First-principles data

Ca3MgCuAg (I4/mmm)
functional: r2SCAN+SOC
density of states within about 0.4 eV of the Fermi level: 0.690 states/eV per atom
energy of mixing from Ca3MgAg2 and Ca3MgCu2 in the P4/mmm structure: 6.726 meV/atom

monoclinic YbAu4 (C2/m)
functional: r2SCAN meta-GGA
remark: doubtful: two programs disagree under PBEsol
density of states within about 0.4 eV of the Fermi level: 3.075 states/eV per atom